With r²SCAN with HSE06 band edges, we obtain for N(O) in rhombohedral YOF a ZPL energy for electron capture by the 0 charge state of 4.13 eV, a Franck–Condon shift for electron capture at charge 0 of 1.23 eV, an average phonon energy for electron capture in charge state 0 of 49 meV, a lower bound to the Huang-Rhys S factor for electron capture at a centre in charge state 0 of 25.0, a classical electron capture barrier for charge state 0 of 1.71 eV and a luminescence peak if a centre of charge 0 captures an electron radiatively of 2.90 eV. Calculations on CuS2F (space group #20) with r²SCAN+rVV10 yield an interband contribution to ε_2 at 3 eV of 2.9 and an interband contribution to ε_2 at 5 eV of 2.4. Calculations on hexagonal Li2O2 (space group #194) with derived from AMSET without the carriers' screening of phonons (r²SCAN's bands fitted to HSE06's, with spin-orbit coupling), and from the phonons' Boltzmann equation (r²SCAN) yield a ZT_max (p-type, T = 600 K, κ_ph scaled from 300 K) of 0.073. Calculations on Mg2Ni3In2 (space group #166) with r2SCAN yield an energy width ΔE of the hyperbolic window of 0.00 eV and a mean interband ε″ (800–2500 nm) of 36. With r2SCAN, we obtain for triplite LiCu(SO4)F a hole eff. mass (b direction) of 23 m_e. With r²SCAN+rVV10, we obtain for CsCl-type NdZn(100) on top of cubic Ge(100) (remark: this method failed a lab check: work of separation) a work of separation of 2.41 J/m². Calculations on NpFe4P12 (space group #204) with r2SCAN yield a P 3p electron count per atom (filled states) of 3.4 and an occupied P 3p band centre relative to the VBM of -4.33 eV. With r2SCAN, we obtain for Ga4O5 (space group #15) a calculated density of 5.58 g/cm^3, a decomposition energy ΔE_d (compound minus competing phases) of 66 meV/atom and an E_coh of 4.72 eV atom⁻¹. With r²SCAN+SOC, we obtain for Va(Y)^0 in Y3In4 (space group #148) (Y-rich environment, 28 atoms per supercell) (remark: doubtful: it includes the strain energy of another functional's geometry) a ΔE_f of 1.42 eV. Calculations on BaMgCrF7 (space group #14) with r²SCAN+U and HSE06 yield a centre of the most intense infrared absorption band of 513 cm^-1, an I_IR of the strongest band of 543 km/mol, a combined IR intensity of all vibrational modes of 2744 km/mol and a maximum polar-mode LO frequency ω_LO of 639 cm^-1. With r²SCAN with HSE06 band edges, we obtain for Al(Sn) in pyrochlore Lu2Sn2O7 (remark: further charges may be stable) a PL FWHM (300 K, electron capture, initial charge 0) of 0.68 eV. With r2SCAN, we obtain for ScRu5Ga6 (space group #71) an average volume per atom of 14.1 Å³ per atom.